Calculated properties

With r2SCAN meta-GGA, we obtain for marcasite-type RuP2 (space group Pnnm) (at 600 K) a median MFP of heat-carrying phonons of 33 nm, a median heat-carrier speed of 4.1 km s⁻¹ and a τ_median of heat-conducting phonons of 7.4 ps.
Calculations on CaMg₂(PO₄)₂ (space group P3̄, no. 147) (at 300 K) with r2SCAN meta-GGA yield a median MFP of heat-carrying phonons of 9.0 nm and a median heat-carrier speed of 3.0 km s⁻¹.
With r2SCAN meta-GGA, we obtain for the barium titanium nitride BaTiN₂ (space group P4/nmm, no. 129) (at 600 K) a median MFP of heat-carrying phonons of 11 nm, a median heat-carrier speed of 2.8 km s⁻¹ and a τ_median of heat-conducting phonons of 5.0 ps.
With r2SCAN+rVV10, we obtain for Ga₂Te₂S (space group Cc, no. 9) (at 300 K) a median MFP of heat-carrying phonons of 57 nm, a median heat-carrier speed of 1.6 km s⁻¹ and a τ_median of heat-conducting phonons of 33 ps.
With r2SCAN meta-GGA, we obtain for SrAs₂O₆ (space group P3̄1m, no. 162) (at 300 K) a median MFP of heat-carrying phonons of 30 nm, a median heat-carrier speed of 3.5 km s⁻¹ and a τ_median of heat-conducting phonons of 9.8 ps.
With r2SCAN+rVV10, we obtain for AsP₅ (space group Cm, no. 8) (at 300 K) a median MFP of heat-carrying phonons of 74 nm, a median heat-carrier speed of 2.8 km s⁻¹ and a τ_median of heat-conducting phonons of 24 ps.
Calculations on PdSiSe₃ (space group C2/m, no. 12) (at 600 K) with r2SCAN+rVV10 yield a median MFP of heat-carrying phonons of 17 nm, a median heat-carrier speed of 2.1 km s⁻¹ and a τ_median of heat-conducting phonons of 7.8 ps.
With r2SCAN+rVV10, we obtain for the strontium magnesium antimonide SrMg₅Sb₄ (space group P3̄m1, no. 164) (at 300 K) a median MFP of heat-carrying phonons of 9.4 nm, a median heat-carrier speed of 1.9 km s⁻¹ and a τ_median of heat-conducting phonons of 5.0 ps.
Calculations on Mg2Te3O8 (space group C2/c) (at 600 K) with r2SCAN meta-GGA yield a median MFP of heat-carrying phonons of 12 nm, a median heat-carrier speed of 2.3 km s⁻¹ and a τ_median of heat-conducting phonons of 4.7 ps.
With r2SCAN+rVV10, we obtain for PtSnSe4 (space group C2/m) (at 300 K) a median MFP of heat-carrying phonons of 87 nm, a median heat-carrier speed of 2.4 km s⁻¹ and a τ_median of heat-conducting phonons of 33 ps.
Calculations on ZnGaAlS4 (space group I-4) (at 600 K) with r2SCAN meta-GGA yield a median MFP of heat-carrying phonons of 89 nm, a median heat-carrier speed of 3.0 km s⁻¹ and a τ_median of heat-conducting phonons of 26 ps.
With r2SCAN meta-GGA, we obtain for Sc₂SeS₂ (space group Immm, no. 71) (at 600 K) a median MFP of heat-carrying phonons of 16 nm, a median heat-carrier speed of 2.9 km s⁻¹ and a τ_median of heat-conducting phonons of 5.6 ps.